MACE-MPA-0 (machine-learned potential) run on orthorhombic Ag2PbSe3 in Cmc2_1 finished: bulk modulus B0 = 42 GPa